DFT results

Ba5ScO6 (C2/m, no. 12) by DFT-r2SCAN => resistivity at 300 K of a square wire 8 nm wide in r2SCAN, with any correction for spin-orbit coupling 94.6 μΩ cm, Drude lifetime of the electrons at 300 K 11.8 fs, phonon-limited resistivity at 77 K by Ziman's formula in r2SCAN, with any correction for spin-orbit coupling 9.66 μΩ cm, plasma energy in r2SCAN 2.50 eV, rise of the phonon-limited resistivity with temperature at 300 K in r2SCAN, with any correction for spin-orbit coupling 0.377 % per K, ratio of the highest to the lowest resistivity by direction in r2SCAN, with any correction for spin-orbit coupling 2.54
Zr2MoIn (P4/mmm, no. 123) by DFT-r2SCAN => resistivity at 300 K of a square wire 8 nm wide in r2SCAN, with any correction for spin-orbit coupling 44.8 μΩ cm, Drude lifetime of the electrons at 300 K in r2SCAN, with any correction for spin-orbit coupling 9.3 fs, phonon-limited resistivity at 77 K by Ziman's formula in r2SCAN, with any correction for spin-orbit coupling 6.05 μΩ cm, plasma energy in r2SCAN, with any correction for spin-orbit coupling 3.89 eV, rise of the phonon-limited resistivity with temperature at 300 K in r2SCAN, with any correction for spin-orbit coupling 0.355 % per K, ratio of the highest to the lowest resistivity by direction in r2SCAN, with any correction for spin-orbit coupling 1.72
Ti2InN (P63/mmc) by DFT-r2SCAN => resistivity at 300 K of a square wire 8 nm wide in r2SCAN, with any correction for spin-orbit coupling 54.5 μΩ cm, Drude lifetime of the electrons at 300 K in r2SCAN, with any correction for spin-orbit coupling 12.6 fs, phonon-limited resistivity at 77 K by Ziman's formula in r2SCAN, with any correction for spin-orbit coupling 2.89 μΩ cm, plasma energy in r2SCAN, with any correction for spin-orbit coupling 3.40 eV, rise of the phonon-limited resistivity with temperature at 300 K 0.424 % per K, ratio of the highest to the lowest resistivity by direction in r2SCAN, with any correction for spin-orbit coupling 1.09
Na4Ag2O (I4/mmm, no. 139), spin-orbit: if heavy by DFT-r2SCAN => resistivity at 300 K of a square wire 8 nm wide in r2SCAN, with any correction for spin-orbit coupling 31.8 μΩ cm
YScZr2N4 (P4/mmm), spin-orbit: if heavy by DFT-r2SCAN => resistivity at 300 K of a square wire 8 nm wide in r2SCAN, with any correction for spin-orbit coupling 29.1 μΩ cm
Sc4SiSe3 (I4/mmm, no. 139) by DFT-r2SCAN => resistivity at 300 K of a square wire 8 nm wide in r2SCAN, with any correction for spin-orbit coupling 31.0 μΩ cm, Drude lifetime of the electrons at 300 K in r2SCAN, with any correction for spin-orbit coupling 12.3 fs, phonon-limited resistivity at 77 K by Ziman's formula in r2SCAN, with any correction for spin-orbit coupling 2.84 μΩ cm, plasma energy in r2SCAN, with any correction for spin-orbit coupling 4.13 eV, rise of the phonon-limited resistivity with temperature at 300 K in r2SCAN, with any correction for spin-orbit coupling 0.378 % per K, ratio of the highest to the lowest resistivity by direction in r2SCAN, with any correction for spin-orbit coupling 1.87
ZrMoGe (Pnma, no. 62) by DFT-r2SCAN => resistivity at 300 K of a square wire 8 nm wide in r2SCAN, with any correction for spin-orbit coupling 55.0 μΩ cm, Drude lifetime of the electrons at 300 K 13.8 fs, phonon-limited resistivity at 77 K by Ziman's formula in r2SCAN, with any correction for spin-orbit coupling 5.10 μΩ cm, plasma energy in r2SCAN 2.99 eV, rise of the phonon-limited resistivity with temperature at 300 K in r2SCAN, with any correction for spin-orbit coupling 0.372 % per K, ratio of the highest to the lowest resistivity by direction in r2SCAN, with any correction for spin-orbit coupling 1.68
L12 LaPd3 (Pm-3m, no. 221) by DFT-r2SCAN => resistivity at 300 K of a square wire 8 nm wide in r2SCAN, with any correction for spin-orbit coupling 18.0 μΩ cm, Drude lifetime of the electrons at 300 K in r2SCAN, with any correction for spin-orbit coupling 29.2 fs, phonon-limited resistivity at 77 K by Ziman's formula in r2SCAN, with any correction for spin-orbit coupling 1.56 μΩ cm, plasma energy in r2SCAN, with any correction for spin-orbit coupling 4.61 eV, rise of the phonon-limited resistivity with temperature at 300 K in r2SCAN, with any correction for spin-orbit coupling 0.346 % per K, ratio of the highest to the lowest resistivity by direction 1.00